crystal; symmetry; functional; result
Ge3N4; I-43d, #220; SevenNet-l3i5+D3(BJ) (machine-learned potential); "volume of the unit cell 318.5 Å³; number of formula units Z 4; volume per atom 11.38 Å³"
Sc3Se2S; Immm, #71; PET-MAD-S 1.6 (machine-learned potential); "unit cell volume 233.0 Å³; number of formula units Z 2"
BaSe2O; P-42_1m, #113; r2SCAN meta-GGA; "unit cell volume 210.3 Å³; number of atoms in the cell 8; volume per atom 26.28 Å³"
TlBi4In7S18; Pm, #6; r2SCAN meta-GGA; unit cell volume (30 atoms) 736.8 Å³
MgY2Te4; R-3m; DFT-LDA; "unit cell volume (hexagonal axes) 633.4 Å³; number of formula units Z 3; volume per atom 30.16 Å³"
WAs2; C2/m, #12; DFT (PBE); unit cell volume (Z = 4) 208.1 Å³
Heusler Ru2FeSn; -; r2SCAN+rVV10; "cell volume 234.2 Å³; number of formula units Z 4"
Mg4CdTe5; I-4, #82; r2SCAN+rVV10; "unit cell volume 672.2 Å³; number of formula units Z 2"
TiNi2Al3; P-3m1, #164; DFT-LDA; cell volume (Z = 1) 77.53 Å³
Hg2Zn5Cd3S2Te8; P1, #1; GAM; unit cell volume (20 atoms) 646.8 Å³
Ag4Al3In; P-6m2; DFT (PBE); unit-cell volume (8 atoms) 144.2 Å³
CaCoSi2O6 pyroxene; -; DFT (PBE); "unit cell volume 458.0 Å³; number of formula units Z 4; volume per atom 11.45 Å³"
TiRuRhSn; F-43m, #216; DFT-LDA; cell volume (Z = 4) 239.8 Å³
ZrOs2; Fd-3m, #227; r2SCAN meta-GGA; "unit cell volume 402.5 Å³; number of atoms in the cell 24"
AgCl2; P-1, #2; r2SCAN+rVV10; "unit cell volume 283.7 Å³; number of formula units Z 4"
Ag2CdIBr3; P1, #1; r2SCAN+rVV10; "unit-cell volume 221.7 Å³; number of atoms in the cell 7"